Crystal	Space group	Method	Energy of formation [eV/atom]
tetragonal Au2YbSi2	I4/mmm	r2SCAN meta-GGA	-0.55